Computed values

r²SCAN+rVV10 predicts that monoclinic Cs<sub>2</sub>Y<sub>2</sub>NpSe<sub>6</sub> (space group C2/m, no. 12) has a nearest neighbours (Np–Se) of 2.83 Å, a nearest neighbours (Y–Se) of 2.87 Å and a nearest neighbours (Cs–Se) of 3.59 Å. r2SCAN predicts that Sc3Rh2IrSn3 (space group P-62m) has a nearest neighbours (Ir–Sn) of 2.71 Å, a nearest neighbours (Rh–Sn) of 2.73 Å and a nearest neighbours (Sc–Rh) of 2.90 Å. r2SCAN gives hexagonal Zr<sub>4</sub>AuC<sub>2</sub>P (space group P-6m2, no. 187) a nearest neighbours (Zr–C) of 2.34 Å, a nearest neighbours (Zr–P) of 2.65 Å and a nearest neighbours (Zr–Au) of 2.92 Å. r2SCAN gives hexagonal Zr<sub>5</sub>FeSn<sub>3</sub> (space group P6<sub>3</sub>/mcm, no. 193) a nearest neighbours (Zr–Fe) of 2.68 Å, a nearest neighbours (Zr–Zr) of 2.93 Å and a nearest neighbours (Zr–Sn) of 2.96 Å. r2SCAN gives orthorhombic MgPtGe<sub>2</sub> (space group Cmcm, no. 63) a nearest neighbours (Pt–Ge) of 2.61 Å and a nearest neighbours (Mg–Pt) of 2.68 Å. r2SCAN predicts that orthorhombic La<sub>6</sub>Ge<sub>2</sub>Si (space group Immm, no. 71) has a nearest neighbours (Ge–Ge) of 2.48 Å, a nearest neighbours (La–Ge) of 3.08 Å and a nearest neighbours (La–Si) of 3.15 Å. r²SCAN+rVV10 predicts that TlN2F (space group Cm) has a nearest neighbours (N–N) of 1.09 Å and a nearest neighbours (Tl–F) of 2.45 Å. r2SCAN predicts that orthorhombic TiNb<sub>5</sub>Mo<sub>6</sub> (space group Immm, no. 71) has a nearest neighbours (Nb–Mo) of 2.76 Å and a nearest neighbours (Ti–Mo) of 2.78 Å. r2SCAN gives cubic HfCoIrZn (space group F-43m, no. 216) a nearest neighbours (Co–Zn) of 2.67 Å, a nearest neighbours (Hf–Co) of 2.67 Å and a nearest neighbours (Hf–Ir) of 2.67 Å. r2SCAN gives Ni20Sn3B6 (space group Fm-3m) a nearest neighbours (Ni–B) of 2.07 Å and a nearest neighbours (Ni–Sn) of 2.48 Å. r2SCAN gives orthorhombic CaFeB<sub>14</sub> (space group Imma, no. 74) a nearest neighbours (B–B) of 1.75 Å, a nearest neighbours (Fe–B) of 2.12 Å and a nearest neighbours (Ca–B) of 2.50 Å. r2SCAN predicts that MgFeSn2 (space group Cmcm) has a nearest neighbours (Fe–Sn) of 2.68 Å and a nearest neighbours (Mg–Fe) of 2.92 Å. r²SCAN+rVV10 predicts that tetragonal AgGaGeSe<sub>4</sub> (space group I-4, no. 82) has a nearest neighbours (Ge–Se) of 2.37 Å, a nearest neighbours (Ga–Se) of 2.43 Å and a nearest neighbours (Ag–Se) of 2.63 Å. r²SCAN+rVV10 gives belloite (Cu(OH)Cl) a nearest neighbours (O–H) of 0.98 Å, a nearest neighbours (Cu–O) of 1.97 Å and a nearest neighbours (H–Cl) of 2.25 Å. r2SCAN gives monoclinic Ca<sub>2</sub>Fe<sub>7</sub>O<sub>11</sub> (space group C2/m, no. 12) a nearest neighbours (Fe–O) of 1.89 Å and a nearest neighbours (Ca–O) of 2.32 Å. r2SCAN gives monoclinic ScCoP (space group P2<sub>1</sub>/m, no. 11) a nearest neighbours (Co–P) of 2.26 Å and a nearest neighbours (Sc–P) of 2.57 Å.